orthorhombic Zr2Ta3Ge4 in #62 / r2SCAN meta-GGA / conventional cell volume (36 atoms) 626.0 Å³ / volume per atom 17.39 Å³
hexagonal In in #194 / revPBE+D3(BJ) / conventional cell volume (2 atoms) 52.28 Å³
monoclinic CaAl3BO7 in #14 / HSE06 hybrid DFT / conventional cell volume (Z = 4) 544.8 Å³
trigonal NaCaCeF6 in #143 / r²SCAN+U / conventional cell volume 117.6 Å³ / number of formula units Z 1 / volume per atom 13.07 Å³
tetragonal AgScSe2 in #122 / AM05 / conventional cell volume (16 atoms) 431.0 Å³
tetragonal La3Sc3Tl2C2 in #115 / PET-MAD-S 1.6 (machine-learned potential) / conventional cell volume 236.7 Å³ / number of atoms in the cell 10
orthorhombic KAgCl2 in #31 / r2SCAN meta-GGA / conventional cell volume 208.5 Å³ / number of atoms in the cell 8
monoclinic SbAs3Se2Te4 in #6 / rev-vdW-DF2 / conventional cell volume (10 atoms) 276.7 Å³
tetragonal LiSb in #123 / GGA-PBEsol / conventional cell volume (2 atoms) 42.23 Å³
triclinic Cu2HgSnS2Se2 in #1 / PET-OMAD-S (machine-learned potential) / conventional cell volume (Z = 2) 357.4 Å³
monoclinic NaAuSb2I8 in #12 / r2SCAN meta-GGA / conventional cell volume (24 atoms) 995.5 Å³
monoclinic V3SeBr7 in #8 / r²SCAN+U+rVV10 / conventional cell volume (22 atoms) 572.7 Å³ / volume per atom 26.03 Å³
SiSn in Pmna / r²SCAN+rVV10 / conventional cell volume (8 atoms) 210.5 Å³
zinc blende GaSb / PET-OMat-S (machine-learned potential) / conventional cell volume 240.2 Å³ / number of formula units Z 4
hexagonal Pd3Ni3Ge2Si in #189 / GGA-PBEsol / conventional cell volume 115.8 Å³ / number of atoms in the cell 9
ZrFeAs in I4/mmm / r2SCAN meta-GGA / conventional cell volume (12 atoms) 194.9 Å³